Computed values

Calculations on K2CuP4O12 (Cc) with r2SCAN meta-GGA yield a Psp of 2.0 μC cm⁻², a ferroelectric switching barrier (upper bound) of 11.7 meV atom⁻¹, a potential-well depth of the polar phase (upper limit) of 11.7 meV atom⁻¹, an intrinsic coercive field Ec (upper bound) of 118 MV/cm and an energy of the nonpolar reference structure relative to the polar phase of 11.7 meV atom⁻¹. Calculations on TbCuB5O10 (Ibam) with r2SCAN meta-GGA yield a Psp of 0.0 μC cm⁻². Calculations on AgZn2WO6 (P1) with r2SCAN meta-GGA yield a Psp of 44.1 μC cm⁻², a ferroelectric switching barrier (upper bound) of 8.1 meV atom⁻¹, a potential-well depth of the polar phase (upper limit) of -1.7 meV atom⁻¹, an intrinsic coercive field Ec (upper bound) of 7.9 MV/cm and an energy of the nonpolar reference structure relative to the polar phase of -1.7 meV atom⁻¹. With r2SCAN+rVV10, we obtain for Ba5In4Te4S7 (Imm2) a Psp of 18.2 μC cm⁻², a ferroelectric switching barrier (upper bound) of 141 meV atom⁻¹, a potential-well depth of the polar phase (upper limit) of 141 meV atom⁻¹, an intrinsic coercive field Ec (upper bound) of 64.7 MV/cm and an energy of the nonpolar reference structure relative to the polar phase of 141 meV atom⁻¹.